InSb5Se4Te5 in Cm, #8, 2D sheet, layer count 2
functional: DFT (LDA)
calculated direct gap E_g,dir: 0.513 eV

film of tetragonal Sn(100) on tetragonal Pt3Ge(101)
functional: r2SCAN+rVV10
ideal work of separation (W_sep): 2.24 J m⁻²
shortest interatomic distance across the interface: 2.66 angstrom
work function difference (Sn minus Pt3Ge): -1.24 eV

stannic sulfide in R-3m, #166
functional: r2SCAN+rVV10
energy above the convex hull: 0.0 meV per atom
cohesive energy per atom: 3.73 eV/atom
density: 4.38 g cm⁻³
SOC-corrected formation energy: -0.516 eV/atom
experimental value: SnS2 (P-3m1): cohesive energy = 3.49 eV per atom (heats of formation), formation enthalpy = -154 kJ/mol (298 K); SnS2 (berndtite, P-3m1): density = 4.5 g/cm³ (synthetic)

Rh5IrS8 in F-43m, #216
functional: DFT-r2SCAN
density of states at the Fermi level with spin-orbit coupling: 0.47 per eV per atom
cohesive energy including spin-orbit coupling: 4.52 eV/atom

ordered Cd0.2Zn0.8Te0.8Se0.2 in Imm2, #44, mobile holes (h⁺)
functional: HSE06+SOC
Seebeck coefficient S at T = 900 K and doping concentration 1e+18 cm⁻³: 612 μV/K
Seebeck coefficient S at T = 900 K and doping concentration 1e+19 cm⁻³: 415 μV/K
Seebeck coefficient S at T = 900 K and doping concentration 1e+20 cm⁻³: 226 μV/K
Seebeck coefficient S at T = 900 K and doping concentration 1e+21 cm⁻³: 83 μV/K

MgNiRhGa in F-43m
functional: DFT-r2SCAN
ΔE_f: -0.5 eV/atom

cobalt(II) metaphosphate in C2/c, #15
functional: r2SCAN+U
magnetisation μ_0M: 0.16 T

palladosilicide (dipalladium silicide), (11-21) surface, top layer PdSi, then 3 Pd
functional: DFT-r2SCAN
E_vac − E_F: 4.9 eV
experimental value: Pd2Si (P-62m): work function = 5.1 eV (approximate mid-value of reported values)

In2Ta3S6 in R32, #155
functional: DFT-r2SCAN
λ at the reflectance dip: 570 nm
dip reflectivity R_dip: 29 %

K3Cu2CoF9 in P4/mmm
functional: r2SCAN+U
largest spin magnetic moment in an atom-centered sphere: 2.62 Bohr magnetons

NbIr in P4/mmm, #123, (101) surface, film 6.9 angstroms in thickness
functional: HISS
remark: doubtful: the cells may differ in a second way, such as a distortion that only some of them made, so their differences needn't come from the stated change
E_vac − E_F: 4.4 eV

Zr5AgBi3 in P6_3/mcm, #193
functional: DFT-r2SCAN
average partial charge on zirconium by Bader partitioning: 1.09 e
average partial charge on silver by Bader partitioning: -1.15 e
average partial charge on bismuth by Bader partitioning: -1.43 e

BaZnFe6O11 in R-3m, #166
functional: r2SCAN+U
m_e*: 2.60 mₑ

Sn2Si2CGe3 in Pmm2, #25
functional: AM05
remark: doubtful: it includes the strain energy of another functional's geometry
ΔE_f: 0.4 eV/atom

Mg2HfNb3N6 in C2/m, #12
functional: DFT-r2SCAN
N(E_F): 0.28 per eV per atom

wurtsalt ZnZrN2 in P3m1, N on Zn's site
functional: r2SCAN with HSE06 band edges
ZPL for capture of a valence-band hole (initial charge state +2): 1.72 eV
lattice relaxation energy for hole capture by the +2 charge state: 1.36 eV
mean phonon energy E_ph for capture of a hole by the +2 charge state: 66 meV
lower-bound estimate of the Huang–Rhys parameter S for hole trapping in charge state +2: 20.5

Tl3BSe3 in P2_1/m, #11
functional: r2SCAN+rVV10 shifted to the HSE06 gap
n_∞: 3.01
high-frequency relative permittivity: 9.05
refractive index n (λ = 589 nm): 3.70
double refraction at long wavelengths: 0.344
birefringence at a wavelength of 589 nm: 0.657
photon energy hν at the 1 per micron onset of direct absorption: 1.86 eV

Ti5NbIr6 in Immm, #71
functional: DFT-r2SCAN
ε″ (interband, 0.5 eV): 47
ε″ (interband, 0.75 eV): 20
ε″ (interband, 1 eV): 32
ε″ (interband, 1.25 eV): 32
ε″ (interband, 1.5 eV): 31
ε″ (interband, 2 eV): 34

SrPbP in P4/nmm
functional: DFT-HSE06
remark: without LO-TO splitting
maximum zone-center phonon frequency (no LO-TO splitting): 330 1/cm

SrCuO2 in Cmcm
functional: DFT-HSE06
remark: doubtful: it includes the strain energy of another functional's geometry
ΔE_f: -1.6 eV/atom

dhcp cobalt metal in P6_3/mmc, #194, ISPIN = 1
functional: rMS-RPBEl
remark: doubtful: it includes the strain energy of another functional's geometry
energy difference ΔE relative to the calculation started from ferromagnetic (FM) order: 311.3 meV per Co atom

CrPSe4 in P-1
functional: r2SCAN+rVV10
energy above the convex hull: 51 meV per atom
cohesive energy per atom: 3.39 eV/atom
density: 4.40 g cm⁻³

K3HoSi3O9 in Pmn21
functional: DFT-r2SCAN
remark: 4f levels left out
energy above the convex hull: 7 meV per atom
density: 3.29 g cm⁻³

Ra2La2MnW2O12 in R-3m, #166
functional: r2SCAN+U
m_e*: 2.60 mₑ